Computed values

Q: What does MEAM (force field) give for Pd₃Fe (Pmmn)?
A: The cell volume (8 atoms) is 114.0 Å³.

Task: estimate the DFT (PBEsol) result for MnSeO₄ (Cmcm) (remark: not the ground state).
Answer: unit-cell volume 312.4 Å³, number of formula units Z 4 and volume per atom 13.02 Å³

Q: What does r2SCAN+U give for HgNp(PO₄)₂ (C2/m)?
A: The unit-cell volume is 376.1 Å³, the number of atoms in the cell is 24 and the volume per atom is 15.67 Å³.

Task: estimate the r2SCAN meta-GGA result for HfAl4C4 (P-3m1).
Answer: unit cell volume (Z = 1) 104.9 Å³ and volume per atom 11.65 Å³

Q: What does vdW-DF3-opt2 give for Hf₂TiS₃Se₃ (R3)?
A: The unit cell volume (hexagonal axes) is 603.0 Å³ and the number of formula units Z is 3.

Task: estimate the r2SCAN+U result for KNaCoO3 (C2/c).
Answer: unit-cell volume 319.4 Å³ and number of atoms in the cell 24

Task: estimate the AM05 result for rhombohedral LaGaO3 (R-3c).
Answer: volume of the conventional unit cell (hexagonal axes, 30 atoms) 355.7 Å³

Task: estimate the DFT (PBEsol) result for SrTiSb (I4/mmm).
Answer: cell volume V (Z = 4) 320.9 Å³ and volume per atom 26.74 Å³